First-principles data

[AM05] LiLaCdP2 [Pmmm]: unit-cell volume (Z = 1) = 96.52 Å³
[r2SCAN] Y4Mo2Si3C3 [C2/c]: unit-cell volume (48 atoms) = 805.0 Å³
[r2SCAN] NiAu4Ag [P4/mmm]: unit-cell volume = 97.67 Å³, number of formula units Z = 1
[PBE] Co2P [P-62m]: unit-cell volume = 96.45 Å³, number of atoms in the cell = 9
[HSE06] BeCdGe2Sb4 [I-4]: unit-cell volume (16 atoms) = 451.7 Å³, volume per atom = 28.23 Å³
[r2SCAN] LuCuO2 [P63/mmc]: unit-cell volume (8 atoms) = 116.8 Å³
[PBEsol] Cd2HgTe3 [I4/mmm]: unit-cell volume = 325.4 Å³, number of formula units Z = 2
[r2SCAN] ZrP2O6F2 [P-3m1]: unit-cell volume = 157.1 Å³, number of formula units Z = 1, volume per atom = 14.28 Å³
[r2SCAN+rVV10] RbCaI3 [R-3]: unit-cell volume (hexagonal axes) = 1388 Å³, number of atoms in the cell = 30
[PET-OMAD-S (machine-learned potential)] Ba3PbF8 [Pm-3m]: unit-cell volume = 226.7 Å³, number of formula units Z = 1, volume per atom = 18.89 Å³
[MACE-MPA-0 (machine-learned potential)] Hf3ZrMo6Cr2 [R3m]: unit-cell volume (hexagonal axes) = 622.7 Å³, number of formula units Z = 3
[LDA] Cu6AlGe [P-6m2]: unit-cell volume = 94.03 Å³, number of formula units Z = 1
[SCAN] SiPb [Pm-3m]: unit-cell volume (Z = 1) = 46.44 Å³
[PET-OMat-S (machine-learned potential)] SrMnSb2 [P4/nmm]: unit-cell volume (8 atoms) = 219.7 Å³
[r2SCAN] YGaN2 [P3m1]: unit-cell volume = 59.39 Å³, number of formula units Z = 1
[rev-vdW-DF2] ReTe2 [P63/mmc]: unit-cell volume (6 atoms) = 156.3 Å³